DFT results

Ga2Ca5 in Ibam, No. 72; r²SCAN; ΔHf: -0.3 eV per atom
FeB-type TiSi, +0.5% isotropic strain within the (001) plane; r²SCAN; wavenumber of the lowest-lying optical phonon at the Brillouin zone centre (negative if imaginary): 174.2 cm^-1